Cd3K7Rb3O8 (space group Cm) / GGA-PBEsol / volume 20.0 Å³ per atom